Simulation summary

Within r2SCAN, orthorhombic Sr-Ca-Al compound SrCaAl in Pnma is found to have a magnetic moment of 0.00 μB/atom.